Computed values

According to r²SCAN+U, CaFe3Ti4O12 in Im-3 has a saturation magnetic polarisation Js of 0.67 T.

At the DFT (r2SCAN) level, MgCrV3S8 in R3m shows a saturation magnetic polarisation Js of 0.34 T and an electron spin polarisation at εF of 100 %.

According to DFT (r2SCAN), La4RhInGe4 in C2/m has a saturation magnetic polarisation Js of 0.014 T and an electron spin polarisation at εF of -3 %.

According to DFT (r2SCAN), BaCuV2O7 in Pnma has a saturation magnetic polarisation Js of 0.075 T.